Computed values

With r2SCAN, we obtain for ScMnRh6 [P4/mmm] an average volume of scandium atoms by Bader partitioning of 9.1 Å^3, an average volume of manganese atoms by Bader partitioning of 9.9 Å^3 and an average volume of rhodium atoms by Bader partitioning of 15.9 Å^3.
With r2SCAN, we obtain for Au3PtCa4 [Pmm2, orthorhombic] an average volume of calcium atoms by Bader partitioning of 14.4 Å^3, an average volume of platinum atoms by Bader partitioning of 34.8 Å^3 and an average volume of gold atoms by Bader partitioning of 34.7 Å^3.
With r2SCAN, we obtain for WMg2B6 [P6/mmm, hexagonal] an average volume of magnesium atoms by Bader partitioning of 4.6 Å^3, an average volume of tungsten atoms by Bader partitioning of 13.5 Å^3 and an average volume of boron atoms by Bader partitioning of 9.6 Å^3.
With r2SCAN+rVV10, we obtain for Hg3AuBr [R-3m, rhombohedral] an average volume of gold atoms by Bader partitioning of 20.9 Å^3, an average volume of mercury atoms by Bader partitioning of 27.7 Å^3 and an average volume of bromine atoms by Bader partitioning of 34.6 Å^3.
With r2SCAN, we obtain for AlH3 [Fd-3m] an average volume of aluminum atoms by Bader partitioning of 4.5 Å^3 and an average volume of hydrogen atoms by Bader partitioning of 11.3 Å^3.
With r2SCAN, we obtain for Zr5YN4 [C2/m, monoclinic] an average volume of yttrium atoms by Bader partitioning of 12.3 Å^3, an average volume of zirconium atoms by Bader partitioning of 17.3 Å^3 and an average volume of nitrogen atoms by Bader partitioning of 13.2 Å^3.
Calculations on Rb2CsSbBr6 [P2_1/c, monoclinic] with r2SCAN+rVV10 yield an average volume of cesium atoms by Bader partitioning of 39.7 Å^3, an average volume of rubidium atoms by Bader partitioning of 29.5 Å^3, an average volume of antimony atoms by Bader partitioning of 20.4 Å^3 and an average volume of bromine atoms by Bader partitioning of 43.5 Å^3.
Calculations on PtPb3Bi [P42/mnm] with r2SCAN+rVV10 yield an average volume of platinum atoms by Bader partitioning of 22.3 Å^3, an average volume of lead atoms by Bader partitioning of 28.0 Å^3 and an average volume of bismuth atoms by Bader partitioning of 28.9 Å^3.